First-principles data

We ran r²SCAN+U on CsFeO2 (C2) and found that its unit-cell volume is 1181 Å³, its number of formula units Z is 12 and its volume per atom is 24.61 Å³. We ran SevenNet-l3i5 (machine-learned potential) on SrLaCo₂O₅ (P4/mmm, #123) and found that its unit cell volume is 119.2 Å³ and its number of atoms in the cell is 9. We ran PET-MAD-S 1.6 (machine-learned potential) on SrMg₂Al₂ (I4/mmm, #139) and found that its unit-cell volume is 256.5 Å³ and its number of formula units Z is 2. We ran DFT-PBE on KCuZrS₃ (Cmcm, #63) and found that its unit cell volume is 531.0 Å³ and its number of atoms in the cell is 24. When ordered Mg₀.₅Zn₀.₅O (P4/mmm, #123) is calculated with PET-OMat-S (machine-learned potential), the volume of the conventional unit cell (4 atoms) is 39.77 Å³. When Hg2SSe (Pmc21) is calculated with Stillinger-Weber (force field), the unit cell volume is 212.7 Å³ and the number of formula units Z is 2. When CdAlBiTe (Pmn2₁, #31) is calculated with r²SCAN+rVV10, the conventional cell volume (Z = 2) is 264.1 Å³. When PbZnSe₂ (R3m, #160) is calculated with PET-OMat-S (machine-learned potential), the unit cell volume (hexagonal axes) is 371.7 Å³ and the number of formula units Z is 3. When Sc₄SnSiO₄ (Cmmm, #65) is calculated with optPBE-vdW, the volume of the conventional unit cell is 334.8 Å³, the number of formula units Z is 2 and the volume per atom is 16.74 Å³. We ran rev-vdW-DF2 on zinc(II) selenide (C2, #5) and found that its cell volume V (12 atoms) is 251.0 Å³. When Pd2Ag2Zn (I4/mmm) is calculated with PET-OMat-S (machine-learned potential), the volume of the unit cell is 159.4 Å³, the number of formula units Z is 2 and the volume per atom is 15.94 Å³. We ran r²SCAN+rVV10 on Ba4Be3SiO6N2 (Pmna) and found that its unit-cell volume is 858.9 Å³ and its number of atoms in the cell is 64. When TaRhNi2 (P4/mmm) is calculated with DFT-r2SCAN, the cell volume V is 51.47 Å³, the number of atoms in the cell is 4 and the volume per atom is 12.87 Å³. We ran DFT (LDA) on CdAlPSe (R3m) and found that its volume of the conventional unit cell (hexagonal axes, 12 atoms) is 276.0 Å³. When NbPN3 (C2/c) is calculated with DFT-r2SCAN, the cell volume (40 atoms) is 419.6 Å³. When CdI2-type platinum diselenide is calculated with PBE+D3(BJ), the volume of the conventional unit cell is 59.38 Å³ and the number of formula units Z is 1.